With r2SCAN, we obtain for tetragonal Ge1 Ru1 Sm1 (space group P4/nmm) an unscreened free-carrier plasma energy ħω_p of 3.18 eV, a solar-weighted absorptance of an optically thick sample of 50 %, a daylight transmittance of a 10 nm film of 27 % and a mean imaginary dielectric constant ε₂ due to interband transitions at wavelengths of 800 to 2500 nm of 24.
Calculations on orthorhombic Hf1 Li1 Mn1 S4 (space group Imma) with r2SCAN yield an effective mass of holes in the c direction of 1.0 m₀, a hole effective mass along a of 1.5 m₀ and a m_h* along b of 3.4 m₀.
Calculations on O vacancy in C2H6O2 (space group P212121) (site 4a at 0.01 0.65 0.89) with r²SCAN+rVV10 with HSE06 band edges (remark: Its formation energy is below zero at every Fermi level, so either the crystal takes up this defect in bulk, or a competing phase that would limit it isn't listed) yield a zero-phonon line for hole capture in charge state -1 of 7.16 eV, an E_rel (h⁺ capture at q = -1) of 0.63 eV, a mean phonon energy ħω for hole capture at q = -1 of 199 meV, a classical activation barrier to radiationless hole capture at a centre of charge -1 of 17.01 eV, a luminescence band maximum for radiative capture of a hole by the defect with charge -1 of 6.53 eV and a free-to-bound emission linewidth at 300 K (hole capture in charge state -1) of 0.83 eV.
Calculations on tetragonal Au1 Hf1 In2 (space group P4/mmm) with r2SCAN (remark: metallic, and in good metals electrons carry most of the heat) yield a B/G of 2.55, a longitudinal speed of sound of 3.71 km/s, a S-wave velocity V_S of 1.88 km/s, an average sound velocity of 2.11 km/s, a T_D of 231 K and a minimum phonon thermal conductivity of 0.56 W m⁻¹ K⁻¹.